First-principles data

Compound; Space group; System; Functional; Remark; Mean electron effective mass [electron masses]
Cu2SrGeS4; C2, no. 5; -; DFT-r2SCAN; -; 0.51
Rb2KMoO4; C2; -; r²SCAN+U; -; 0.91
C26H10F2N4S2; P-1; at 2 GPa; r²SCAN+D3(BJ); doubtful: the cell isn't fully relaxed; 0.96
Co2P2O7; C2/c, no. 15; -; r²SCAN+U; -; 28.00
PtLiIO6; P-31c, no. 163; -; DFT-r2SCAN; -; 2.00
W2BiErO9; Pnma, no. 62; -; DFT-r2SCAN; -; 1.60
YAgCs2I6; Fm-3m, no. 225; -; r²SCAN+rVV10; -; 0.43
NH4LiBeF4; Pna21, no. 33; -; DFT-r2SCAN; -; 0.66
PaCo2Cs2O6; P21/m, no. 11; -; r²SCAN+U; -; 11.00
SrLiN; P42/mmc, no. 131; -; DFT-r2SCAN; -; 0.28
TiLaF6; Immm, no. 71; -; r²SCAN+U; -; 5.40
LuCsS2; R-3m, no. 166; -; r²SCAN+rVV10; -; 0.44
Ta2NiBr12; P-1, no. 2; -; DFT-PBEsol; -; 2.11
chalcostibite CuSbS2; Pnma; -1.2% uniaxial strain along [010]; DFT-PBEsol; -; 0.75
Rb4As3; Cmcm; -; r²SCAN+rVV10; -; 1.10
Sc2GeO4; R-3m; -; DFT-PBEsol; -; 0.60